| formula | symmetry | functional | result |
|---|---|---|---|
| Co2PdTe4 | Fd-3m | DFT-r2SCAN | average QTAIM charge of Co 0.12 e; average QTAIM charge of Pd -0.24 e; average QTAIM charge of Te 0.00 e |
| HoNiSn | Pnma | DFT-r2SCAN | average QTAIM charge of Ho 1.54 e; average QTAIM charge of Ni -0.85 e; average QTAIM charge of Sn -0.69 e |
| Kurrol's salt (NaPO3) | P21/c, #14 | DFT-r2SCAN | average QTAIM charge of Na 0.91 e; average QTAIM charge of P 3.86 e; average QTAIM charge of O -1.59 e |
| V2MoMn3 | P4/mmm, #123 | DFT-r2SCAN | average QTAIM charge of V 0.60 e; average QTAIM charge of Mo -0.08 e; average QTAIM charge of Mn -0.38 e |
| C15 UIr2 | - | DFT-r2SCAN | average QTAIM charge of U 1.49 e; average QTAIM charge of Ir -0.75 e |
| LaPt3Sb | I4mm | DFT-r2SCAN | average QTAIM charge of La 1.68 e; average QTAIM charge of Pt -0.72 e; average QTAIM charge of Sb 0.47 e |
| CaMgIn | P-62m, #189 | DFT-r2SCAN | average QTAIM charge of Ca 1.31 e; average QTAIM charge of Mg 1.19 e; average QTAIM charge of In -2.50 e |
| Ta3W2Pd | P4/mmm, #123 | DFT-r2SCAN | average QTAIM charge of Ta 0.87 e; average QTAIM charge of W -0.71 e; average QTAIM charge of Pd -1.17 e |
| Y5IrS4 | I4/mmm, #139 | DFT-r2SCAN | average QTAIM charge of Y 1.76 e; average QTAIM charge of Ir -2.20 e; average QTAIM charge of S -1.65 e |
| PbCrIO6 | P312 | DFT-r2SCAN | average QTAIM charge of Pb 1.58 e; average QTAIM charge of Cr 1.88 e; average QTAIM charge of I 3.55 e; average QTAIM charge of O -1.17 e |
| LiSrPdP2 | I-4m2, #119 | DFT-r2SCAN | average QTAIM charge of Li 0.86 e; average QTAIM charge of Sr 1.39 e; average QTAIM charge of Pd -0.42 e; average QTAIM charge of P -0.92 e |
| C14H9CuNO5 | P21, #4 | r2SCAN+rVV10 | average QTAIM charge of N -1.30 e; average QTAIM charge of H 0.09 e; average QTAIM charge of Cu 1.27 e; average QTAIM charge of C 0.38 e; average QTAIM charge of O -1.22 e |
| Fe4Rh5 | I4/mmm | DFT-r2SCAN | average QTAIM charge of Fe 0.50 e; average QTAIM charge of Rh -0.40 e |
| Sr2MnInSe5 | Cmc21 | r2SCAN+rVV10 | average QTAIM charge of Sr 1.52 e; average QTAIM charge of Mn 1.19 e; average QTAIM charge of In 1.13 e; average QTAIM charge of Se -1.07 e |
| La5IrSb2 | Pnma, #62 | r2SCAN+rVV10 | average QTAIM charge of La 1.18 e; average QTAIM charge of Ir -2.35 e; average QTAIM charge of Sb -1.78 e |
| Y2BeAlBO7 | P21, #4 | DFT-r2SCAN | average QTAIM charge of Y 2.28 e; average QTAIM charge of Be 1.75 e; average QTAIM charge of Al 2.57 e; average QTAIM charge of B 2.43 e; average QTAIM charge of O -1.62 e |
| Ca3Ni2Al7 | R-3m | DFT-r2SCAN | average QTAIM charge of Ca 1.30 e; average QTAIM charge of Ni -2.65 e; average QTAIM charge of Al 0.20 e |
| Ni2Pt3Zn4 | C2/m, #12 | DFT-r2SCAN | average QTAIM charge of Ni 0.12 e; average QTAIM charge of Pt -0.77 e; average QTAIM charge of Zn 0.52 e |
| Zr2NiOsBi2 | I-42d, #122 | DFT-r2SCAN | average QTAIM charge of Zr 1.54 e; average QTAIM charge of Ni -0.88 e; average QTAIM charge of Os -1.55 e; average QTAIM charge of Bi -0.32 e |
| CaCo2Ge2 | I4/mmm | DFT-r2SCAN | average QTAIM charge of Ca 1.40 e; average QTAIM charge of Co -0.23 e; average QTAIM charge of Ge -0.47 e |
| KNa2NpO5 | Immm, #71 | DFT-r2SCAN | average QTAIM charge of K 0.87 e; average QTAIM charge of Na 0.89 e; average QTAIM charge of Np 2.88 e; average QTAIM charge of O -1.11 e |
| C15H8ClNO2 | P-1, #2 | r2SCAN+rVV10 | average QTAIM charge of C 0.22 e; average QTAIM charge of H 0.08 e; average QTAIM charge of O -1.19 e; average QTAIM charge of N -1.34 e; average QTAIM charge of Cl -0.26 e |
| Sc2Pd2Ga3 | C2/m | DFT-r2SCAN | average QTAIM charge of Sc 1.58 e; average QTAIM charge of Pd -1.32 e; average QTAIM charge of Ga -0.17 e |
| K2Ga2Sb2O7 | P-3m1, #164 | DFT-r2SCAN | average QTAIM charge of K 0.87 e; average QTAIM charge of Ga 1.96 e; average QTAIM charge of Sb 1.82 e; average QTAIM charge of O -1.33 e |